| crystal | symmetry | functional | result |
|---|---|---|---|
| low-pressure Mg3BN3 | - | OFR2 | conventional cell volume (Z = 2) 172.1 Å³ |
| tetragonal Ni2Co2Fe | I4/mmm | MEAM (force field) | volume of the conventional unit cell (10 atoms) 112.2 Å³ |